perovskite NdTiO3 | r2SCAN+U | bulk modulus B: 182 GPa
La2BiO2 in I4/mmm | r²SCAN | ε1 at 633 nm: 2.6 | Im(ε) at 633 nm: 0.33
rhombohedral YOF(0001) on a rhombohedral TeO3(0001) substrate | r2SCAN+rVV10 | work per unit area to separate the interface into two free surfaces: 0.634 J/m² | closest atomic contact across the interface: 1.90 Å | interfacial dipole: -1.34 eV
Ca2Pd6Ga in #12 | PBEsol | bulk modulus B: 115 GPa
defect chalcopyrite cadmium indium telluride | r2SCAN+rVV10 | ρ: 5.71 g/cm^3 | decomposition energy (negative if stable): -18 meV/atom | E_coh: 2.83 eV atom⁻¹; vs experimental value: density = 5.9 g/cm³ (defect chalcopyrite)
lithium potassium molybdate in #9 | r²SCAN | calculated Eg (direct): 5.04 eV
germanium monosulfide in #136 | r2SCAN shifted to the HSE06 gap | calculated optical absorption onset relative to Eg: 0.15 eV | optical absorption edge at 10 μm⁻¹ (direct transitions only): 1.49 eV | absorption coefficient at 589 nm from direct transitions: 39 per μm | ideal solar cell efficiency η (thickness L = 0.5 μm, direct absorption): 10.7 %
GaIrS (011) surface in #31, Ga-terminated, with S beneath | r²SCAN | work function: 5.02 eV